Computed values

| compound | symmetry | functional | remark | result |
|---|---|---|---|---|
| Cl<sub>3</sub>HPb | P-1 | r2SCAN+rVV10 | - | unit cell volume 259.2 Å³; number of atoms in the cell 10 |
| MgCd4S4Te | R3m | DFT-HSE06 | - | unit cell volume (hexagonal axes) 800.3 Å³; number of atoms in the cell 30 |
| AuBr<sub>6</sub>CuRb<sub>2</sub> | I4/mmm | r2SCAN+rVV10 | - | cell volume V 603.2 Å³; number of formula units Z 2 |
| CNNb<sub>2</sub> | R-3m | PET-OMat-S (machine-learned potential) | - | volume of the conventional unit cell (hexagonal axes) 135.9 Å³; number of formula units Z 3; volume per atom 11.32 Å³ |
| GeSc<sub>8</sub>Se<sub>4</sub>Sn<sub>3</sub> | R-3m | PET-OMAD-S (machine-learned potential) | - | unit-cell volume (hexagonal axes, 48 atoms) 1031 Å³ |
| Ge<sub>2</sub>Ru<sub>2</sub>Sr | Fddd | DFT-r2SCAN | - | unit cell volume (Z = 8) 820.3 Å³ |
| O<sub>6</sub>SnSr<sub>2</sub>Ti | Pmm2 | r2SCAN+D3(BJ)-ATM | - | cell volume V 126.3 Å³; number of formula units Z 1 |
| NiTeO4 | P21/c | r2SCAN+rVV10 | - | cell volume V 130.0 Å³; number of atoms in the cell 12 |
| Hg2OCl | P-1 | r2SCAN+rVV10 | - | volume of the unit cell 187.8 Å³; number of atoms in the cell 8 |
| AgNa<sub>2</sub>O<sub>2</sub>Tl | I4mm | r2SCAN+D4 | - | cell volume 206.5 Å³; number of atoms in the cell 12 |
| Cu<sub>5</sub>Pd<sub>3</sub> | Cmmm | DFT-r2SCAN | - | unit cell volume 206.5 Å³; number of atoms in the cell 16 |
| rock-salt ScN | Fm-3m | revPBE | - | unit cell volume (Z = 4) 93.36 Å³ |
| CdGe<sub>2</sub>O<sub>6</sub>Zn | R3 | DFT-PBE | - | volume of the conventional unit cell (hexagonal axes) 339.6 Å³; number of formula units Z 3 |
| MoS<sub>2</sub>Se<sub>2</sub>W | Cm | GFN1-xTB (tight binding) | doubtful: it relaxed to a cell whose proportions differ from the given one's by over 8% | conventional cell volume 433.9 Å³; number of atoms in the cell 24 |
| HfSi2As2S2 | P-3m1 | r2SCAN+D4 | - | unit cell volume (Z = 1) 159.3 Å³ |
| CdIn<sub>2</sub>SeTe<sub>3</sub> | P1 | MS0 | - | conventional cell volume (7 atoms) 243.0 Å³ |